## RbTlCl2 (space group P4/mmm)
HSEsol results
cell volume V (Z = 1): 133.6 Å³

## BaTbCuSeS2 (space group Cmcm)
r2SCAN results
unit-cell volume: 590.9 Å³
number of atoms in the cell: 24

## ScCr2AlO6 (space group R3)
CHGNet 0.3.0 (machine-learned potential) results
volume of the unit cell (hexagonal axes): 308.5 Å³
number of formula units Z: 3

## ordered Cd0.8Zn0.2Se (space group I-4)
PBEsol results
unit cell volume (20 atoms): 539.0 Å³
volume per atom: 26.95 Å³

## LaNi5P3 (space group Cmcm)
r2SCAN results
cell volume V (Z = 4): 481.3 Å³

## TiB2O5 (space group R3m)
r2SCAN+U results
unit cell volume (hexagonal axes, 48 atoms): 469.4 Å³
volume per atom: 9.780 Å³

## ordered Ba1.5Sr0.5ZnAsSb (space group Pm)
r2SCAN+SOC results
unit cell volume (10 atoms): 343.4 Å³

## Zn2SnO4 (space group Cmmm)
HSE06 results
unit-cell volume: 164.3 Å³
number of atoms in the cell: 14

## Ru2SeS3 (space group P21)
r2SCAN results
unit-cell volume: 187.3 Å³
number of formula units Z: 2

## LaAgMgGa4 (space group P4/mmm)
SOGGA results
unit-cell volume: 142.6 Å³
number of atoms in the cell: 7
volume per atom: 20.36 Å³

## fluorite-type CoSi2 (space group Fm-3m)
optB88-vdW results
unit cell volume: 155.0 Å³
number of formula units Z: 4

## SrZrPd4Al4 (space group P4mm)
PBE results
cell volume V (Z = 1): 188.2 Å³
volume per atom: 18.82 Å³

## γ-nitrogen (N)
vdW-DF results
cell volume: 81.92 Å³
number of atoms in the cell: 4

## Cs2Ir2PtGe3 (space group Cmcm)
r2SCAN results
unit-cell volume (32 atoms): 845.4 Å³
volume per atom: 26.42 Å³

## Ti2TlInSn2 (space group Pm)
PET-OMat-S (machine-learned potential) results
cell volume V: 129.7 Å³
number of atoms in the cell: 6

## Sr2Sc2O5 (space group Cmcm)
PBE0 results
volume of the conventional unit cell: 493.6 Å³
number of formula units Z: 4

## Cs3Sb2Br9 (space group P-3m1)
PBEsol results
volume of the conventional unit cell: 514.5 Å³
number of formula units Z: 1

## YZrZn2 (space group Amm2)
HISS results
conventional cell volume (Z = 2): 169.3 Å³

## HgTe (space group P3_221)
r2SCAN results
volume of the conventional unit cell: 196.6 Å³
number of formula units Z: 3

## Ag3Pt (space group Pm-3m)
PBEsol results
unit cell volume: 64.41 Å³
number of atoms in the cell: 4

## Sn5ZnO6 (space group Pm)
PBE+D3(BJ) results
volume of the unit cell: 209.9 Å³
number of atoms in the cell: 12

## Ta2NbC3 (space group P-6m2)
r2SCAN results
unit-cell volume (12 atoms): 157.5 Å³
volume per atom: 13.13 Å³

## MgBiSbF12 (space group P1)
PET-OMat-S+D3(BJ) (machine-learned potential) results
volume of the unit cell (Z = 1): 213.2 Å³
volume per atom: 14.21 Å³

## DyMo6Se8 (space group R-3)
r2SCAN results
conventional cell volume (hexagonal axes): 924.3 Å³
number of formula units Z: 3